{"formula": "orthorhombic Pd2Al", "sg": "Pnma", "xc": "r2SCAN", "unit-cell volume (Z = 4) [Å³]": 172.4}
{"formula": "ZrCoNiZn", "sg": "F-43m", "xc": "MS-B86bl", "unit-cell volume (16 atoms) [Å³]": 218.8}
{"formula": "tetragonal Ta2NbSi", "sg": "I-4", "xc": "PBE", "unit-cell volume (32 atoms) [Å³]": 547.2}
{"formula": "tetragonal Ti5C2N3", "sg": "I4/mmm", "xc": "PET-OMat-S (machine-learned potential)", "unit-cell volume [Å³]": 196.6, "number of atoms in the cell": 20, "volume per atom [Å³]": 9.832}
{"formula": "rhombohedral CsLi2LaI6", "sg": "R3", "xc": "PET-OMAD-S (machine-learned potential)", "unit-cell volume (hexagonal axes, 30 atoms) [Å³]": 1134, "volume per atom [Å³]": 37.80}
{"formula": "monoclinic Hf2PtAu6", "sg": "C2/m", "xc": "r2SCAN", "unit-cell volume (18 atoms) [Å³]": 321.5, "volume per atom [Å³]": 17.86}
{"formula": "BaCaPb2Sn2", "sg": "R-3m", "xc": "r2SCAN", "unit-cell volume (hexagonal axes) [Å³]": 634.3, "number of formula units Z": 3}
{"formula": "orthorhombic Pb3TaF11", "sg": "Fmmm", "xc": "r2SCAN+rVV10", "unit-cell volume [Å³]": 1726, "number of formula units Z": 8}
{"formula": "monoclinic In5P3Sb2", "sg": "Cm", "xc": "PBEsol", "unit-cell volume [Å³]": 575.5, "number of formula units Z": 2, "volume per atom [Å³]": 28.78}
{"formula": "cubic AgAuSn", "sg": "F-43m", "xc": "HSE06", "unit-cell volume (Z = 4) [Å³]": 269.6, "volume per atom [Å³]": 22.47}
{"formula": "AuNiF6", "sg": "R-3", "xc": "r2SCAN", "unit-cell volume (hexagonal axes, Z = 3) [Å³]": 297.3}
{"formula": "cubic AgSbO3", "sg": "Pn-3", "xc": "r2SCAN", "unit-cell volume [Å³]": 834.0, "number of formula units Z": 12}